Simulation summary

MACE-MPA-0 (machine-learned potential) gives MgZn5CdTe7 in Cm a unit cell volume of 880.2 Å³ and a number of atoms in the cell of 28.
PBEsol predicts that PdBiAs in P213 has a volume of the conventional unit cell of 256.0 Å³ and a number of atoms in the cell of 12.
r²SCAN predicts that La2CuAl3 in P6/mmm has a cell volume (12 atoms) of 286.8 Å³.
r²SCAN predicts that TiMn4BeGa2 in I41/amd has a cell volume V of 427.8 Å³, a number of formula units Z of 4 and a volume per atom of 13.37 Å³.
r²SCAN predicts that MnBPO in Pmc21 has a cell volume (8 atoms) of 99.84 Å³.
PBEsol predicts that B6P in R-3m has a cell volume (hexagonal axes) of 364.2 Å³ and a number of formula units Z of 6.
r²SCAN+rVV10 predicts that h-W2N3 has a cell volume V (10 atoms) of 111.3 Å³.
PBEsol predicts that DyCuAu in I4mm has a cell volume (6 atoms) of 111.4 Å³.
PBE0 gives Sr3Ga3TaSi2O14 in P321 a cell volume (Z = 1) of 304.5 Å³.
r²SCAN gives Ca3InP3 in Pnma a unit cell volume of 675.6 Å³ and a number of atoms in the cell of 28.
SevenNet-l3i5 (machine-learned potential) gives ordered Hf0.375Ti0.625N in P-4m2 a conventional cell volume of 168.0 Å³ and a number of atoms in the cell of 16.
SevenNet-0+D3(BJ) (machine-learned potential) gives CdMnTe2 in R3m (remark: not the ground state) a unit-cell volume (hexagonal axes, 12 atoms) of 388.7 Å³.
LDA predicts that PNSe in P32 has a volume of the unit cell of 161.8 Å³ and a number of atoms in the cell of 9.
PBEsol gives rock-salt NaBr in Fm-3m a cell volume V (Z = 4) of 209.0 Å³.
r²SCAN predicts that NaMnTiF6 in P321 has a volume of the conventional unit cell (Z = 3) of 348.8 Å³ and a volume per atom of 12.92 Å³.
r²SCANh gives Cs2RbHf3Ge3SbO16 in Cmc21 a cell volume of 2175 Å³ and a number of atoms in the cell of 104.
PBEsol predicts that Al2TaC2 in Immm has a volume of the unit cell of 117.6 Å³ and a number of formula units Z of 2.
RPBE gives wurtzite ZnS a volume of the conventional unit cell of 84.09 Å³, a number of atoms in the cell of 4 and a volume per atom of 21.02 Å³.
SevenNet-l3i5 (machine-learned potential) predicts that RuCo2Cu2Al5 in Amm2 has a unit-cell volume (20 atoms) of 253.6 Å³.
PET-OMat-S (machine-learned potential) predicts that Ta3W6Ti2Nb in Immm has a volume of the conventional unit cell (24 atoms) of 402.7 Å³ and a volume per atom of 16.78 Å³.
r²SCAN+rVV10 predicts that Na(CH4ON2)Cl·H2O in C2 has a volume of the conventional unit cell of 555.9 Å³ and a number of atoms in the cell of 52.
PBEsol gives Ge3Sn2Si3 in Cm a unit cell volume of 389.0 Å³, a number of atoms in the cell of 16 and a volume per atom of 24.31 Å³.
PBEsol predicts that ScRuCoIn in F-43m has a volume of the conventional unit cell (Z = 4) of 245.0 Å³.
r²SCAN+rVV10 predicts that CsYCu2Sb2 in P-3m1 has a unit cell volume of 164.4 Å³ and a number of atoms in the cell of 6.